Calculated properties

Crystal & Symmetry & System & Method & Remark & Result \\
\hline
BiMn2O6 & P-31m, No. 162 & - & r2SCAN+U & - & electron mass (in the ab plane) 2.1 m_e; electron mass (along c) 2.7 m_e \\
Sc2SbTe & R-3m, No. 166 & - & G0W0@r2SCAN & - & lifetime of electrons at 2 eV by G0W0 1.7 fs; inelastic mean free path of electrons at 2 eV by G0W0 0.5 nm; inelastic mean free path of electrons at 5 eV by G0W0 0.8 nm; lifetime of holes at 2 eV by G0W0 11.6 fs; inelastic mean free path of holes at 2 eV by G0W0 4.9 nm \\
Rb2KHoF6 & Fm-3m, No. 225 & holes & DFT-HSE06 & The holes are so heavy that they may hop rather than move in bands, which the calculation assumes & highest power factor over relaxation time (300 K) 41 ×10¹⁰ W/(m K² s); highest power factor over relaxation time (600 K) 39 ×10¹⁰ W/(m K² s); highest power factor over relaxation time (900 K) 34 ×10¹⁰ W/(m K² s) \\
La5Pt4Au & Immm, No. 71 & - & DFT-r2SCAN & - & shear modulus 28.0 GPa; Young's modulus 74.6 GPa; Poisson ratio 0.33; density 10 g/cm³; hydrostatic bulk modulus 74.8 GPa; universal anisotropy index 0.89 \\
AgNiP4O12 & C2/c, No. 15 & - & r2SCAN+U & - & mean Bader charge (Ag) 1.23 e; mean Bader charge (Ni) 1.48 e; mean Bader charge (P) 3.88 e; mean Bader charge (O) -1.52 e \\
Zr2CuGa2 & P4/mbm, No. 127 & - & DFT-r2SCAN & - & theoretical band gap 0.00 eV \\
Ge2SeS & P21/m, No. 11 & neutral Ge vacancy, Wyckoff 2e, x = 0.36, y = 0.25, z = 0.88, germanium-rich growth conditions & r2SCAN+rVV10 & - & formation energy 1.30 eV \\
Ni2Pd3 & C2/c, No. 15 & - & DFT-r2SCAN & - & shear modulus 57 GPa \\
Zr3NiPtCuAl3 & P-6, No. 174 & - & DFT-r2SCAN & - & theoretical band gap 0.00 eV \\
RbNaLi6Si2O8 & C2/m & (20-3) surface, ending in Li (out of Li2Si) over Rb0.5O2 (out of RbNaLi2O6), O, LiSi (out of Li2Si), Li (out of Li2Si), Rb0.5NaLi2O4 (out of RbNaLi2O6), O, LiSi (out of Li2Si) and Li2Si, from the bulk band edges & DFT-r2SCAN & - & surface electron affinity -0.57 eV \\
bilayer HfS2 & - & - & r2SCAN+rVV10 & - & normal stiffness 59.6 GPa/nm; shear stiffness 16.2 GPa/nm; gap between the layers' outermost nuclei 3.02 Å \\
LaAu2Si2 & I4/mmm, No. 139 & - & DFT-r2SCAN & - & elastic constant (C11) 183 GPa; elastic constant (C12) 60.4 GPa; elastic constant (C13) 95.1 GPa; elastic constant (C33) 192 GPa; elastic constant (C44) 73.9 GPa; elastic constant (C66) 37.2 GPa \\
Ti2N2O & Cmc21, No. 36 & - & DFT-r2SCAN & - & highest zone-centre vibration of the computed cell 879.7 cm⁻¹ \\
V2PtN & R-3m, No. 166 & - & DFT-r2SCAN & - & formation energy -0.93 eV per atom \\
RbNiPu2S4 & Cmcm & - & DFT-HSE06 & - & theoretical least direct gap 0.58 eV \\
Y2TaNbO8 & P2, No. 3 & - & DFT-PBEsol & - & bulk modulus 160 GPa \\
Na4CeNp3S8 & R-3m & - & DFT-r2SCAN & - & magnetic moment 0.81 μB per atom \\
MgTi2Rh3 & P4/mmm, No. 123 & neutral Ti vacancy, 24 atoms per supercell, pure elements as reference & DFT-r2SCAN & - & formation energy 2.38 eV \\
KAgMnCl6 & P312, No. 149 & - & DFT-HSE06 & - & theoretical band gap 1.51 eV \\
AuTi3Cl5 & Cm, No. 8 & - & rev-vdW-DF2 & - & formation energy -1.36 eV per atom \\
GaAl2P3 & Cc, No. 9 & Cr substitutional on Al & r2SCAN, against HSE06's band edges & - & defect's donor level, below the conduction-band bottom 1.41 eV; defect's acceptor level, above the valence-band top 1.45 eV; defect's deepest level, from the nearer band edge 0.88 eV \\
GaAlN2 & I-42d & Ga on Al's site, in the growth that favours it most & r2SCAN with HSE06 band edges & - & formation energy with Fermi level at valence band top (charge 0) 0.06 eV \\
strontium tetrahydroborate & Pbcn, No. 60 & electrons & HSE06 with spin–orbit coupling & - & Seebeck coefficient at 900 K (doping 1e+18 per cm³) -724 μV/K; Seebeck coefficient at 900 K (doping 1e+19 per cm³) -526 μV/K; Seebeck coefficient at 900 K (doping 1e+20 per cm³) -329 μV/K; Seebeck coefficient at 900 K (doping 1e+21 per cm³) -146 μV/K \\
Mo4Al3Ge5 & P3212, No. 153 & - & Meep, on r2SCAN & - & wire-grid extinction ratio at 365 nm 53.5 dB; wire-grid transmittance at 365 nm 59 % \\
YSnS2I & Pnma & - & r2SCAN+rVV10 & - & bulk modulus 21 GPa \\
NiTaO4 & P2/c, No. 13 & - & r2SCAN+U & - & hole mass (along b) 2.1 m_e; hole mass (at 17° from [101]) 3.0 m_e; hole mass (at 23° from a) 3.8 m_e \\
Tb4Pt3Zn & Pmm2 & neutral Zn vacancy, Zn-rich & DFT-r2SCAN & - & formation energy 1.06 eV \\
KSrBi & P4/nmm & - & evGW0@r2SCAN & - & theoretical band gap 1.65 eV \\
ScInTe3 & Cmc21, No. 36 & native Te interstitial, under the most favorable growth conditions for the defect & r2SCAN+rVV10 with HSE06 band edges & further charges may be stable & formation energy with Fermi level in mid gap 1.77 eV \\
holmium orthotantalate & C2/c, No. 15 & - & DFT-r2SCAN & - & density 9.39 g/cm³; energy above competing phases -66 meV/atom \\
PtTeSe on HfSe2 & - & - & r2SCAN+rVV10 with HSE06 band edges & this method failed a lab check: barrier for holes & hole barrier from the lower sheet into the upper -0.222 eV \\
CuGaSeS & Cc, No. 9 & 600 K & DFT-r2SCAN & - & frequency below which heat is carried (50%) 36 cm-1; frequency below which heat is carried (90%) 66 cm-1 \\